Computed values

According to r2SCAN meta-GGA, Cd$_2$Au$_2$La in I4/mmm has a conventional cell volume of 234.6 Å³ and a number of formula units Z of 2. At the DFT (PBE) level, CaSrSn2O6 in P4/mmm shows a conventional cell volume of 136.4 Å³ and a number of formula units Z of 1. According to MACE-MPA-0 (machine-learned potential), tetragonal Co₂ErGe₂ in I4/mmm, #139 has a conventional cell volume of 157.2 Å³, a number of formula units Z of 2 and a volume per atom of 15.72 Å³. At the MACE-MPA-0 (machine-learned potential) level, TaZr$_2$ScO$_8$ in I$\bar{4}$ shows a conventional cell volume of 276.0 Å³ and a number of formula units Z of 2. According to r2SCAN meta-GGA, SrBe2P2 in I4/mmm has a conventional cell volume of 168.8 Å³ and a number of formula units Z of 2. According to PET-MAD-S 1.6 (machine-learned potential), Pt$_3$Ag$_3$Y$_2$P$_2$ in Fmm2 has a conventional cell volume of 739.5 Å³ and a number of formula units Z of 4. According to r2SCAN+D3(BJ), ZrHfN2 in Pmmn has a conventional cell volume of 93.70 Å³ and a number of atoms in the cell of 8. According to PET-OMat-S+D3(BJ) (machine-learned potential), Ag$_3$Na$_3$Sb$_2$ in R$\bar{3}$m has a conventional cell volume (hexagonal axes, 24 atoms) of 585.6 Å³. According to DFT (PBEsol), CSiO4 in F-43m has a conventional cell volume of 321.1 Å³, a number of formula units Z of 4 and a volume per atom of 13.38 Å³. According to r2SCAN meta-GGA, La6Te4SO in C2/m has a conventional cell volume of 707.0 Å³ and a number of atoms in the cell of 24. At the SevenNet-0 (machine-learned potential) level, RbCs$_5$I$_6$ in P$\bar{3}$m1 shows a conventional cell volume (12 atoms) of 700.4 Å³. At the HSE06 hybrid DFT level, CuSr in R$\bar{3}$m shows a conventional cell volume (hexagonal axes) of 387.6 Å³ and a number of formula units Z of 6. According to r2SCAN meta-GGA, Al$_2$NiPt in P4/mmm has a conventional cell volume (4 atoms) of 52.29 Å³. According to r2SCAN meta-GGA, Ti6Co5 in Cmmm has a conventional cell volume of 308.7 Å³, a number of atoms in the cell of 22 and a volume per atom of 14.03 Å³. According to r2SCAN+rVV10, InAlSb2 in R3m has a conventional cell volume (hexagonal axes) of 381.7 Å³, a number of atoms in the cell of 12 and a volume per atom of 31.81 Å³. At the r2SCAN+rVV10 level, Rb3CeHo2S6 in C2/m shows a conventional cell volume (Z = 2) of 661.9 Å³. At the revPBE level, Bi$_7$O$_5$F$_{11}$ in C2 shows a conventional cell volume of 756.2 Å³, a number of formula units Z of 2 and a volume per atom of 16.44 Å³. At the r2SCAN meta-GGA level, Sr$_2$GeTcO$_6$ in Fm$\bar{3}$m shows a conventional cell volume (40 atoms) of 470.8 Å³ and a volume per atom of 11.77 Å³. According to HSE06 hybrid DFT, Mg$_3$HgS$_3$Se in R3m has a conventional cell volume (hexagonal axes) of 584.9 Å³ and a number of formula units Z of 3. At the DFT-LDA level, BiScS$_3$ in R3c shows a conventional cell volume (hexagonal axes, 30 atoms) of 682.6 Å³ and a volume per atom of 22.75 Å³. At the PET-MAD-S 1.6 (machine-learned potential) level, ScLiTe$_2$ in P$\bar{3}$m1 shows a conventional cell volume of 103.6 Å³ and a number of formula units Z of 1. According to DFT (PBE), GaCuSi$_2$O$_6$ in C2/c has a conventional cell volume of 563.1 Å³, a number of formula units Z of 4 and a volume per atom of 14.08 Å³. According to r2SCAN meta-GGA, RuAg$_4$O$_5$ in P$\bar{1}$ has a conventional cell volume of 269.0 Å³, a number of atoms in the cell of 20 and a volume per atom of 13.45 Å³. According to r2SCAN+D3(BJ), AlGaS$_3$ in Cmc2$_1$ has a conventional cell volume (20 atoms) of 388.0 Å³.